Calculated properties

| crystal | space group | system | theory | remark | result |
|---|---|---|---|---|---|
| K4CePa3O12 | Im-3m | - | r²SCAN | - | L* (CIELAB colour) 38; CIELAB a* (+ red, − green) -1; b* -11; C* value in CIELAB color space 11 |
| Ni2CoAl | I4/mmm, tetragonal | - | r²SCAN | - | reflectance at 450 nm 61 %; reflectance at 550 nm 62 %; reflectance at 633 nm 63 %; reflectance at 650 nm 63 % |
| Bi2S3 | C2/m | - | r2SCAN + spin-orbit coupling | The undoped crystal's own electrons and holes change the coefficient by 10 μV/K or more up to 10¹⁹ per cm³ at 600 K and up to 10²⁰ at 900 K, and the second set's often at heavier doping and lower temperature too. Those values, of which some even have their sign reversed, hang on the gap, and on giving electrons and holes the same relaxation time. r2SCAN usually makes a gap too narrow. HSE06 gives these bands a gap of 0.62 eV | σ/τ at zero doping and T = 300 K 0.00073 ×10¹⁸ per Ω m s; σ/τ at zero doping and T = 600 K 0.097 ×10¹⁸ per Ω m s; σ/τ at zero doping and T = 900 K 0.61 ×10¹⁸ per Ω m s |
| NiPdGa | Pnma | - | r²SCAN | - | formation energy per atom -0.4 eV atom⁻¹ |
| C9H5N2NiS2 | C2/c, monoclinic | - | r2SCAN+rVV10 | - | average Ni Bader charge 0.69 e; average C Bader charge 0.13 e; average N Bader charge -1.25 e; average H Bader charge 0.14 e; average S Bader charge -0.02 e |
| Ti3TaC4 | Pm-3m, cubic | - | r²SCAN | without LO-TO splitting | ω_max(Γ) 646 cm⁻¹ |
| BaCa2F6 | C2/m, monoclinic | calculated at 300 K | r²SCAN | - | median MFP of heat-carrying phonons 8.8 nm; median group velocity of heat-carrying phonons 2.4 km/s; median τph (heat carriers) 3.5 ps |
| Ca3MgBr6Cl2 | C2/m, monoclinic | - | r2SCAN+rVV10 shifted to the HSE06 gap | - | threshold energy for direct absorption of 1 per micrometer 5.74 eV; calculated absorption edge offset above Eg 0.33 eV; threshold energy for direct absorption of 10 per micrometer 6.46 eV; direct-transition absorption coefficient α(589 nm) 0.00 per μm; ideal PCE at 0.5 μm absorber thickness (direct transitions only) 0.0 % |